## Li3DySb2 (P-3m1), mobile electrons
r2SCAN + SOC results
remark: The undoped crystal's own electrons and holes change the coefficient by 10 μV/K or more up to 10²⁰ per cm³ at 300 K, up to 10²⁰ at 600 K and up to 10²⁰ at 900 K, and the second set's often at heavier doping and lower temperature too. Those values hang on the overlap, and on giving electrons and holes the same relaxation time. r2SCAN can close a real gap. In the DFT code and without spin-orbit coupling, HSE06 gives these bands a gap of 0.12 eV
max. power factor/τ (T = 300 K): 9.9 ×10¹⁰ W/(m K² s)
max. power factor/τ (T = 600 K): 37 ×10¹⁰ W/(m K² s)
max. power factor/τ (T = 900 K): 69 ×10¹⁰ W/(m K² s)

## Al0.625Ga0.375N/In0.25Al0.75N on GaN(0001)
HSE06 + SOC results
conduction band offset of In0.25Al0.75N with respect to Al0.625Ga0.375N: -0.619 eV
calculated band gap E_g of Al0.625Ga0.375N: 4.31 eV
calculated band gap E_g of In0.25Al0.75N: 3.57 eV

## Zn2P2S6 (zinc hexathiohypodiphosphate) (P-1)
r2SCAN+rVV10 results
pressure derivative of the band gap: -89.5 meV/GPa
calculated band gap volume deformation potential: 1.94 eV
calculated volume deformation potential of the minimum direct band gap: 2.01 eV
incompressibility K: 21.7 GPa

## K2Li2PaSe4 (C2/m)
r2SCAN+rVV10 results
mean Bader basin volume V_Bader of K: 22.3 Å^3
mean Bader basin volume V_Bader of Li: 3.6 Å^3
mean Bader basin volume V_Bader of Pa: 21.4 Å^3
mean Bader basin volume V_Bader of Se: 40.6 Å^3

## double perovskite Ba2LuReO6
r2SCAN results
Re(ε) at 633 nm: 2.9
Im(ε) at 633 nm: 0.06

## C14H11NO (P-1)
r2SCAN+rVV10 results
distance to the convex hull: 157 meV/atom
cohesive energy (E_coh): 5.32 eV atom⁻¹
density ρ: 1.40 g/cc

## LiCa2PaTe4 (P2/m)
r2SCAN+rVV10 results
DOS(E_F) (with SOC): 0.32 per eV per atom

## Ba6Mg7H26 (Immm), electrons
r2SCAN + SOC results
S (300 K, doping 1e+18 cm⁻³): -564 μV/K
S (300 K, doping 1e+19 cm⁻³): -367 μV/K
S (300 K, doping 1e+20 cm⁻³): -176 μV/K

## C9H7I2Mo (P-1)
r2SCAN+rVV10 results
C45: -2.8 GPa
C46: -1.5 GPa
C56: 3.2 GPa

## RbBa2Ni2F11 (I4/mmm)
r2SCAN+U results
NN Ni–F separation: 1.82 Å
NN Ba–F separation: 2.78 Å
NN Rb–F separation: 3.01 Å

## Cu2CdSnSeS3 (Cm)
r2SCAN results
enthalpy of formation: -0.51 eV atom⁻¹

## SrIn2Se4(011) slab (Fddd), 4 Se termination above In, In and 2 Sr, from the bulk band edges
r2SCAN+rVV10 results
surface EA: 4.16 eV

## NiPt3Al2 (Cmmm)
r2SCAN results
ρλ along the worst axis: 22.4 ×10⁻¹⁶ Ω m²

## CaLa2HfP4 (P2/m)
r2SCAN results
DOS at E_F: 0.11 per eV per atom

## Pn-3m Cu2O(110) on Cmc21 BaMgF4(010)
r2SCAN+rVV10 results
minimum interfacial distance: 1.93 Å
interface dipole: -0.15 eV

## Rb2Te2 (Pbam)
r2SCAN+rVV10 results
vibrational contribution to the free energy at 50 K: 12 meV/atom
vibrational contribution to the free energy at 100 K: 1 meV/atom
vibrational contribution to the free energy at 200 K: -36 meV/atom
vibrational contribution to the free energy at 298 K: -84 meV/atom
vibrational contribution to the free energy at 600 K: -279 meV/atom
vibrational contribution to the free energy at 1000 K: -597 meV/atom